We ran r2SCAN+U, scaled to measurement on La7Mg5Hf3TaO24 (P1) (ion: Mn2+) and found that its Mn²⁺ luminescence energy from r2SCAN+U is 2.12 eV.
We ran r2SCAN+U, scaled to measurement on Ca5Zr3F22 (P21212) and found that its Mn²⁺ luminescence energy from r2SCAN+U is 2.54 eV.